Ba(NO₃)Cl (space group Pnma), Cl-on-O antisite, 8d site (0.07, 0.55, 0.35), in equilibrium with the host's decomposition products | r2SCAN with HSE06 band edges (remark: further charges may be stable) | formation energy (charge +1, Fermi level at VBM): 1.26 eV | formation energy (charge 0, Fermi level at VBM): 3.07 eV | formation energy (charge -1, Fermi level at VBM): 5.67 eV
Cd₄TeSe₂S (space group I4̄2m), S monovacancy | DD-RSH-CAM | (0/2+) charge transition level above the VBM: 1.23 eV | (0/2+) charge transition level below the CBM: 0.78 eV